Ba2IrPtN (P4/mmm) by r2SCAN+rVV10 -> λ$_{dip}$ (reflectance) 480 nm, reflectivity at the dip 43 %